{"formula": "trigonal NiPtS2Cl2", "sg": "P-3m1", "xc": "r2SCAN+rVV10", "incompressibility [GPa]": 38}
{"formula": "cubic Laves phase NbCr2", "xc": "r²SCAN", "volume-normalized absorption cross section of a small nanosphere in water (400–700 nm) [μm²/μm³]": 8.1, "volume-normalized absorption cross section of a small nanosphere in water (700–1350 nm) [μm²/μm³]": 2.5}